Q: What does r2SCAN + spin-orbit coupling give for electrons in β-BaO₈P₂Zr?
A: The (PF/τ)_max (300 K) is 4.5 ×10¹⁰ W/(m K² s), the (PF/τ)_max (600 K) is 11 ×10¹⁰ W/(m K² s) and the (PF/τ)_max (900 K) is 18 ×10¹⁰ W/(m K² s).

Q: What does r2SCAN + spin-orbit coupling give for electrons in C8H5N4NaO4 [P-1] (remark: The electrons are so heavy that they may hop rather than move in bands, which the calculation assumes)?
A: The (PF/τ)_max (300 K) is 4.3 ×10¹⁰ W/(m K² s), the (PF/τ)_max (600 K) is 5.2 ×10¹⁰ W/(m K² s) and the (PF/τ)_max (900 K) is 4.7 ×10¹⁰ W/(m K² s).

Task: estimate the HSE06 + spin-orbit coupling result for electrons in Hg2Ge2As3P [C2].
Answer: maximum S²σ/τ at 300 K for abs(S) ≥ 100 μV/K 0.69 ×10¹⁰ W/(m K² s)

Task: estimate the r2SCAN + spin-orbit coupling result for electrons in HPC-bismuth trioxide.
Answer: (PF/τ)_max (300 K) 6.5 ×10¹⁰ W/(m K² s), (PF/τ)_max (600 K) 18 ×10¹⁰ W/(m K² s) and (PF/τ)_max (900 K) 30 ×10¹⁰ W/(m K² s)

Q: What does HSE06 + spin-orbit coupling give for electrons in BCu₂GaS₄ [#82]?
A: The maximum S²σ/τ at 300 K for abs(S) ≥ 100 μV/K is 13 ×10¹⁰ W/(m K² s).

Task: estimate the HSE06 + spin-orbit coupling result for electrons in AlSeSn [#166].
Answer: (PF/τ)_max (300 K) 19 ×10¹⁰ W/(m K² s), (PF/τ)_max (600 K) 33 ×10¹⁰ W/(m K² s) and (PF/τ)_max (900 K) 46 ×10¹⁰ W/(m K² s)

Q: What does r2SCAN + spin-orbit coupling give for electrons in Cu₂P₇ [#12] (remark: The undoped crystal's own electrons and holes change the coefficient by 10 μV/K or more up to 10¹⁹ per cm³ at 900 K, and the second set's often at heavier doping and lower temperature too. Those values hang on the gap, and on giving electrons and holes the same relaxation time. r2SCAN usually makes a gap too narrow)?
A: The (PF/τ)_max (300 K) is 8.9 ×10¹⁰ W/(m K² s) and the (PF/τ)_max (600 K) is 20 ×10¹⁰ W/(m K² s).

Task: estimate the r2SCAN + spin-orbit coupling result for electrons in α-mercuric sulfide.
Answer: (PF/τ)_max (300 K) 7.1 ×10¹⁰ W/(m K² s), (PF/τ)_max (600 K) 23 ×10¹⁰ W/(m K² s) and (PF/τ)_max (900 K) 44 ×10¹⁰ W/(m K² s)

Task: estimate the r2SCAN + spin-orbit coupling result for electrons in ordered Mg₀.₂Cd₀.₈S [#160].
Answer: (PF/τ)_max (300 K) 1.7 ×10¹⁰ W/(m K² s), (PF/τ)_max (600 K) 4.6 ×10¹⁰ W/(m K² s) and (PF/τ)_max (900 K) 7.7 ×10¹⁰ W/(m K² s)

Task: estimate the r2SCAN + spin-orbit coupling result for holes in Na2Cd3(P2O7)2 [P-1] (remark: The holes are so heavy that they may hop rather than move in bands, which the calculation assumes).
Answer: (PF/τ)_max (300 K) 5.9 ×10¹⁰ W/(m K² s), (PF/τ)_max (600 K) 6.9 ×10¹⁰ W/(m K² s) and (PF/τ)_max (900 K) 7.4 ×10¹⁰ W/(m K² s)

Task: estimate the HSE06 + spin-orbit coupling result for electrons in BiF₅Sr [#15].
Answer: (PF/τ)_max (300 K) 8.5 ×10¹⁰ W/(m K² s), (PF/τ)_max (600 K) 15 ×10¹⁰ W/(m K² s) and (PF/τ)_max (900 K) 21 ×10¹⁰ W/(m K² s)

Q: What does r2SCAN + spin-orbit coupling give for electrons in α-zirconium(II) iodide (remark: The undoped crystal's own electrons and holes change the coefficient by 10 μV/K or more up to 10¹⁸ per cm³ at 300 K, up to 10²⁰ at 600 K and up to 10²⁰ at 900 K, and the second set's often at heavier doping and lower temperature too. Those values hang on the gap, and on giving electrons and holes the same relaxation time. r2SCAN usually makes a gap too narrow)?
A: The (PF/τ)_max (300 K) is 19 ×10¹⁰ W/(m K² s), the (PF/τ)_max (600 K) is 36 ×10¹⁰ W/(m K² s) and the (PF/τ)_max (900 K) is 42 ×10¹⁰ W/(m K² s).

Task: estimate the HSE06 + spin-orbit coupling result for electrons in C₄H₈Li₂O₈ [#2].
Answer: (PF/τ)_max (300 K) 6.1 ×10¹⁰ W/(m K² s), (PF/τ)_max (600 K) 6.0 ×10¹⁰ W/(m K² s) and (PF/τ)_max (900 K) 5.5 ×10¹⁰ W/(m K² s)

Task: estimate the r2SCAN + spin-orbit coupling result for holes in Ba3Mg2Sb4 [C2/m] (remark: The undoped crystal's own electrons and holes change the coefficient by 10 μV/K or more up to 10²⁰ per cm³ at 300 K, up to 10²⁰ at 600 K and up to 10²⁰ at 900 K, and the second set's often at heavier doping and lower temperature too. Those values, of which some even have their sign reversed, hang on the overlap, and on giving electrons and holes the same relaxation time. r2SCAN can close a real gap. HSE06 gives these bands no gap).
Answer: (PF/τ)_max (300 K) 2.7 ×10¹⁰ W/(m K² s) and (PF/τ)_max (600 K) 3.6 ×10¹⁰ W/(m K² s)

Task: estimate the r2SCAN + spin-orbit coupling result for electrons in Sr3WO6 [C2/m].
Answer: maximum S²σ/τ at 300 K for abs(S) ≥ 100 μV/K 12 ×10¹⁰ W/(m K² s)

Task: estimate the r2SCAN + spin-orbit coupling result for holes in Ge₃Nd₂Zn₆ [#189] (remark: The undoped crystal's own electrons and holes change the coefficient by 10 μV/K or more up to 10²⁰ per cm³ at 300 K, up to 10²¹ at 600 K and up to 10²¹ at 900 K, and the second set's often at heavier doping and lower temperature too. Those values, of which some even have their sign reversed, hang on the overlap, and on giving electrons and holes the same relaxation time. r2SCAN can close a real gap).
Answer: (PF/τ)_max (300 K) 4.4 ×10¹⁰ W/(m K² s), (PF/τ)_max (600 K) 9.7 ×10¹⁰ W/(m K² s) and (PF/τ)_max (900 K) 12 ×10¹⁰ W/(m K² s)